Compound & Symmetry & Case & Method & Remark & Result \\
\hline
trigonal ZrSe$_{2}$ (0001)/cubic AlP (111)A & - & - & r2SCAN+rVV10 with HSE06 band edges & - & valence band offset of ZrSe$_{2}$ with respect to AlP -0.21 eV; conduction band offset of ZrSe$_{2}$ with respect to AlP -1.63 eV \\
F$_{6}$Pb$_{2}$Zn & I4/mmm & fixed Ba$_{2}$ZnF$_{6}$ cell & DFT (r2SCAN) & - & optical transition energy (median) 8.275 eV \\
cubic YN (100)/cubic Y$_{2}$Ti$_{2}$O$_{7}$ (100) & - & - & r2SCAN+rVV10 with HSE06 band edges & - & valence band offset of YN with respect to Y$_{2}$Ti$_{2}$O$_{7}$ 2.23 eV; conduction band offset of YN with respect to Y$_{2}$Ti$_{2}$O$_{7}$ -1.20 eV \\
Ca3Zn2Bi4 & C2/m & - & r2SCAN+rVV10 & - & interband imaginary permittivity ε″ at 3 eV 23; interband imaginary permittivity ε″ at 5 eV 5.9 \\
MgO$_{6}$PtTe & P$\bar{3}$1c & - & DFT (r2SCAN) & - & mean Bader charge on magnesium atoms 1.79 e; mean Bader charge on platinum atoms 1.65 e; mean Bader charge on tellurium atoms 3.37 e; mean Bader charge on oxygen atoms -1.14 e \\
Al$_{5}$PdRh$_{4}$ & P4/mmm & - & DFT (r2SCAN) & - & width of the hyperbolic frequency range 0.00 eV; interband ε$_{2}$ averaged over 800–2500 nm 32 \\
Al$_{4}$O$_{15}$Sc$_{2}$Sr$_{6}$ & C2 & (201)-oriented surface, half a plane of SrO termination above SrAlO, from the bulk band edges & DFT (r2SCAN) & - & surface EA 0.30 eV \\
Cl$_{3}$Cu$_{2}$NaSi$_{2}$Sr$_{4}$ & R$\bar{3}$m & - & r2SCAN+rVV10 & - & volume per atom 24.6 A^3/atom \\
Au$_{2}$Nb & P6/mmm & scandium incorporated on the niobium sublattice, 1 in every 9 substituted & DFT (PBEsol) & doubtful & energy of substitution -1.68 eV \\
V$_{5}$W$_{3}$ & Cmmm & - & DFT (r2SCAN) & - & shear modulus 66.6 GPa; Young modulus 183 GPa; ν 0.37; D$_{calc}$ 11.7 g cm⁻³; modulus of hydrostatic compression 238 GPa; universal elastic anisotropy index 0.54 \\
TlPr(SeO3)2 & C2/c & - & r2SCAN shifted to the HSE06 gap & - & refractive index at 23° from [001] at a wavelength of 589 nm 1.90; refractive index at 589 nm in a direction 41° from the a axis 1.99; RI at 589 nm (along b) 2.02 \\
Ce$_{2}$CuPuS$_{5}$ & Cmc2$_{1}$ & - & DFT (r2SCAN) & - & hull distance 25 meV/atom; E$_{coh}$ 5.30 eV per atom; D$_{calc}$ 6.26 g cm⁻³ \\
Ba2Zn3AlSn4 & P-4m2 & - & DFT (r2SCAN) & metallic, and in good metals electrons carry most of the heat & bulk-to-shear modulus ratio 1.73; longitudinal wave velocity 3.79 km/s; S-wave velocity V$_{S}$ 2.16 km/s; mean acoustic wave velocity 2.40 km/s; Debye characteristic temperature 242 K; κ$_{min}$ 0.51 W/mK \\
Ca$_{3}$Ni$_{2}$P$_{3}$ & Cmcm & - & DFT (r2SCAN) & - & reflectivity (450 nm) 26 %; reflectivity (550 nm) 29 %; reflectivity (633 nm) 32 %; reflectivity (650 nm) 33 % \\
AuCu$_{5}$Zn$_{6}$ & Cmmm & - & DFT (r2SCAN) & - & 3d orbital population per Cu atom (occupied states) 9.8; occupied Cu 3d band centre relative to E$_{F}$ -3.36 eV; 5d orbital population per Au atom (occupied states) 9.8; occupied Au 5d band centre relative to E$_{F}$ -5.50 eV; 3d orbital population per Zn atom (occupied states) 10; occupied Zn 3d band centre relative to E$_{F}$ -7.81 eV \\
Au$_{2}$CaGa$_{3}$ & P6/mmm & - & DFT (r2SCAN) & - & formation energy per atom -0.44 eV per atom \\
C$_{2}$Hf$_{3}$Rh$_{2}$ & I4/mmm & - & DFT (r2SCAN) & - & Rh–C nearest-neighbor distance 2.10 Å; Hf–C nearest-neighbor distance 2.22 Å; Hf–Rh nearest-neighbor distance 2.74 Å \\
Al$_{3}$La$_{9}$N$_{2}$ & P$\bar{3}$m1 & - & DFT (r2SCAN) & - & formation energy per atom -0.66 eV per atom \\
Nb$_{7}$Zn$_{6}$ & R$\bar{3}$m & - & DFT (r2SCAN) & - & mean Bader charge on niobium atoms 0.45 e; mean Bader charge on zinc atoms -0.53 e \\
Ga$_{3}$Ru & P4$_{2}$/mnm & - & DFT (r2SCAN) & - & 4d orbital population per Ru atom (occupied states) 7.5; centre of gravity of the occupied Ru 4d states with respect to the top of the valence band -2.55 eV; 4s orbital population per Ga atom (occupied states) 1.1; centre of gravity of the occupied Ga 4s states with respect to the top of the valence band -6.04 eV; 4p orbital population per Ga atom (occupied states) 1.8; centre of gravity of the occupied Ga 4p states with respect to the top of the valence band -3.44 eV \\
CuGePd$_{14}$ & Amm2 & - & DFT (r2SCAN) & - & V$_{zz}$(Cu) 2.82 ×10²¹ V/m²; asymmetry parameter η of the Cu EFG tensor 0.08; size of the Cu NMR quadrupolar coupling C$_{Q}$ 15.0 MHz; highest Cu NQR frequency 7.50 MHz; V$_{zz}$(Ge) -3.89 ×10²¹ V/m²; asymmetry parameter η of the Ge EFG tensor 0.04 \\
InB3O6 & Ibam & - & DFT (r2SCAN) & - & D$_{calc}$ 4.37 g cm⁻³; E$_{hull}$ (compound itself excluded from the hull) 91 meV/atom; E$_{coh}$ 6.13 eV per atom \\
Sr2CaLaO4 & P2/m & - & DFT (r2SCAN) & - & formation energy per atom -2.99 eV per atom \\
F$_{9}$K$_{3}$Li$_{2}$Pd & P$\bar{3}$m1 & - & DFT (r2SCAN) & - & formation energy per atom -2.62 eV per atom \\
orthorhombic Y$_{3}$TaO$_{7}$ (010) grown on tetragonal CaO$_{2}$ (001) & - & - & r2SCAN+rVV10 & - & work per unit area to separate the interface into two free surfaces 0.91 J/m²; shortest nearest-neighbour distance across the interface 2.17 Å; interface dipole Δ 0.74 eV \\
tetragonal scheelite BiVO4 & I41/a & Sn on Bi's site & r2SCAN with HSE06 band edges & - & zero-phonon line energy E$_{ZPL}$ for capture of a hole by the defect with charge -1 1.87 eV; lattice relaxation energy for hole capture by the -1 charge state 0.75 eV; average phonon energy ⟨ħω⟩ for hole trapping at a defect of charge -1 53 meV; lower limit on the Huang–Rhys factor for hole capture by a center of charge -1 14.1; emission maximum assuming radiative hole capture by a center of charge -1 1.12 eV \\
Bi$_{2}$MnO$_{6}$ & P$\bar{3}$1m & - & WC & not the ground state & DOS within ~0.2 eV of E$_{F}$ 0.365 states/eV per atom; spin polarisation in the vicinity of the Fermi level 3.15 %; largest local spin magnetic moment μ$_{spin}$ 2.510 μ_B \\
La6AuN & R-3 & - & DFT (r2SCAN) & - & V$_{zz}$(La) -18.9 ×10²¹ V/m²; asymmetry parameter η of the La EFG tensor 0.21; size of the La NMR quadrupolar coupling C$_{Q}$ 94.0 MHz; highest La NQR frequency 20.1 MHz; asymmetry parameter η of the N EFG tensor 0.00 \\
Al$_{2}$CaO$_{4}$ & P2$_{1}$/m & calcium interstitial & hybrid DFT (HSE06) & further charges may be stable & (1+/2+) defect level above the top of the valence band 6.04 eV; (1+/2+) defect level below the bottom of the conduction band 0.84 eV; (0/1+) defect level above the top of the valence band 6.24 eV; (0/1+) defect level below the bottom of the conduction band 0.65 eV \\
Ba2PtGa & R3m & - & DFT (r2SCAN) & - & formation energy per atom -0.71 eV per atom \\
VCr3As4 & P2/m & - & DFT (r2SCAN) & - & volume per atom 16.8 A^3/atom \\
GeSe & R3m & - & DFT (r2SCAN) & - & potential-well depth of the polar phase (upper limit) 32.5 meV/atom; energy difference ΔE (non-polar reference minus polar structure) 32.5 meV/atom \\